- Y2ZrRh3 (space group P-3m1): r2SCAN meta-GGA spectral reflectance R(λ) at 450 nm 36 %, spectral reflectance R(λ) at 550 nm 42 %, spectral reflectance R(λ) at 633 nm 49 %, spectral reflectance R(λ) at 650 nm 50 %